Computed values

Within HISS, Y5LuRu4Ni2 (I4/mmm) is found to have a unit cell volume of 459.4 Å³ and a number of atoms in the cell of 24.

Within r²SCAN, Gd2O2(SeO4) (C2/c) is found to have a unit cell volume of 461.5 Å³ and a number of atoms in the cell of 36.

orthorhombic Ca$_3$Pd$_2$Sb$_3$ (No. 63) was studied in r²SCAN, where its volume of the conventional unit cell equals 785.3 Å³ and its number of formula units Z equals 4.

Within r2SCAN+rVV10, orthorhombic BaZnSiS$_4$ (No. 23) is found to have a unit cell volume of 346.1 Å³ and a number of atoms in the cell of 14.

Within r²SCAN, tetragonal Mg$_3$InGa$_{12}$ (No. 123) is found to have a unit cell volume (Z = 1) of 294.2 Å³.

Within PET-MAD-S 1.6+D3(BJ) (machine-learned potential), Bi2Sb2Te3S3 (Pm) is found to have a unit-cell volume of 295.6 Å³ and a number of formula units Z of 1.

trigonal RbCaVI$_6$ (No. 149) was studied in r²SCAN, where its unit cell volume equals 409.9 Å³ and its number of atoms in the cell equals 9.

InGaTe2 (R3m) was studied in r2SCAN+rVV10, where its cell volume V (hexagonal axes) equals 397.7 Å³, its number of formula units Z equals 3 and its volume per atom equals 33.14 Å³.

monoclinic K$_4$OsO$_4$ (No. 12) was studied in r²SCAN, where its volume of the conventional unit cell (18 atoms) equals 342.0 Å³.

Within r²SCAN, orthorhombic Hf$_2$Sn (No. 62) is found to have a unit cell volume (Z = 4) of 258.0 Å³.

rhombohedral Zr$_6$CAs (No. 148) was studied in r2SCAN+SOC, where its unit-cell volume (hexagonal axes) equals 486.4 Å³ and its number of atoms in the cell equals 24.

rhombohedral AlBSb$_2$ (No. 160) was studied in GGA-PBEsol, where its conventional cell volume (hexagonal axes) equals 560.8 Å³ and its number of atoms in the cell equals 24.